Computed values

r²SCAN+rVV10 run on MgNaSbS3 (space group P21/m, monoclinic) finished: electron mass (along b) = 0.28 m_e, electron mass (at 9° from [101]) = 0.35 m_e, electron mass (at 25° from a) = 2.1 m_e
r²SCAN+rVV10 run on SnHgRb2Te4 (space group I-42m, tetragonal) finished: electron mass (in the ab plane) = 0.30 m_e, electron mass (along c) = 0.28 m_e
r2SCAN meta-GGA run on chondrodite (Mg5Si2O8F2) finished: electron mass (along b) = 0.44 m_e, electron mass (at 22° from the normal to the bc plane) = 0.44 m_e, electron mass (at 22° from c) = 0.46 m_e
r²SCAN+U run on Cr2MnCoO6 (space group R3, rhombohedral) finished: electron mass (in the ab plane) = 7.5 m_e, electron mass (along c) = 27 m_e